With r2SCAN + spin-orbit coupling, we obtain for electrons as charge carriers in BaAg₂Hg₂O₄ (P4/nbm, No. 125) a (S²σ/τ)_max at T = 300 K of 2.6 ×10¹⁰ W/(m K² s), a (S²σ/τ)_max at T = 600 K of 10 ×10¹⁰ W/(m K² s) and a (S²σ/τ)_max at T = 900 K of 22 ×10¹⁰ W/(m K² s).
Calculations on PdNbI6 (C2/m) with r2SCAN+rVV10 yield a VB1–VB2 splitting in the spin channel of the VBM of 0.22 eV.
As measured, Cr2N (P-31m) has a band gap of 0 eV (metallic, no gap). With DFT (r2SCAN), we obtain for Cr₂N (P6₃/mmc, No. 194) a calculated E_g of 0.00 eV.
Calculations on Sr₅Bi₃N (I4/mcm, No. 140) with r2SCAN+rVV10 yield an average Bader charge of Sr of 1.36 e, an average Bader charge of Bi of -1.61 e and an average Bader charge of N of -1.94 e.